DFT results

Calculations on antiperovskite Sr₃PbO with DFT (PBEsol) yield a unit cell volume (Z = 1) of 134.5 Å³ and a volume per atom of 26.90 Å³.
With r2SCAN meta-GGA, we obtain for CoPSe [P2₁3] a unit cell volume of 174.0 Å³, a number of atoms in the cell of 12 and a volume per atom of 14.50 Å³.
With r2SCAN meta-GGA, we obtain for CoCu₇ [Fm3̄m] a unit cell volume (Z = 4) of 368.0 Å³ and a volume per atom of 11.50 Å³.
With r2SCAN+SOC, we obtain for ZnWN₂ [P6₃mc] a unit cell volume (Z = 2) of 84.34 Å³.
With r2SCAN meta-GGA, we obtain for Cd₅SnS₄Te₂ [P3m1] a unit cell volume (12 atoms) of 358.2 Å³.
Calculations on Mg₂Hg₂ZnTe₅ [Cm] with PET-OMat-S (machine-learned potential) yield a unit cell volume (20 atoms) of 687.0 Å³.
Calculations on Cu₂CdCl₄ [I4̄2m] with MACE-MPA-0 (machine-learned potential) yield a unit cell volume (14 atoms) of 348.8 Å³ and a volume per atom of 24.92 Å³.
Calculations on Ba₂CuS₃ [Immm] with r2SCAN meta-GGA yield a unit cell volume (12 atoms) of 323.3 Å³ and a volume per atom of 26.94 Å³.
Calculations on Ti₂MnIr₂PdGa₂ [P4̄m2] with r2SCAN meta-GGA yield a unit cell volume (Z = 1) of 111.8 Å³.
Calculations on Ag₃AsO₄ [P4̄3n] with r2SCAN meta-GGA yield a unit cell volume of 231.4 Å³ and a number of formula units Z of 2.
With DFT (PBE), we obtain for Mn2V2CP2 [P-62m] a unit cell volume of 239.8 Å³ and a number of atoms in the cell of 21.
With HSE06 hybrid DFT, we obtain for C15 PuNi2 [Fd-3m] (remark: doubtful) a unit cell volume of 370.6 Å³ and a number of atoms in the cell of 24.
Calculations on VPt3 [Pm-3m] with MACE-MPA-0 (machine-learned potential) yield a unit cell volume (4 atoms) of 60.43 Å³.
Calculations on FeTaP₂I₂ [P6̄m2] with PBE+D3(BJ) yield a unit cell volume of 123.9 Å³, a number of atoms in the cell of 6 and a volume per atom of 20.65 Å³.
Calculations on β-SnSe with r2SCAN+rVV10 yield a unit cell volume (8 atoms) of 212.4 Å³.
With LAK, we obtain for Ba₃Sr₂Ti₅O₁₅ [C2/m] a unit cell volume of 636.0 Å³ and a number of atoms in the cell of 50.